Computed values

Compound	Space group	Method	Result
CsCl-type NpAs	Pm-3m	mBEEF	volume of the unit cell (2 atoms) 40.68 Å³
Pt₈AsS₁₅	#10	DFT-r2SCAN	volume of the unit cell 978.2 Å³; number of atoms in the cell 48
Hf₄ZrN₆	#63	DFT-r2SCAN	volume of the unit cell 524.0 Å³; number of formula units Z 4
K₂SrZn₂S₄	#12	DFT-PBEsol	volume of the unit cell 445.9 Å³; number of atoms in the cell 18